Calculated properties

Within r2SCAN+rVV10, LaAgSI2 (space group R-3m) is found to have a unit cell volume (hexagonal axes) of 1028 Å³ and a number of atoms in the cell of 30.
Within PET-OMAD-S (machine-learned potential), Ta2NbWO6 (space group R3) is found to have a unit cell volume (hexagonal axes) of 333.6 Å³ and a number of formula units Z of 3.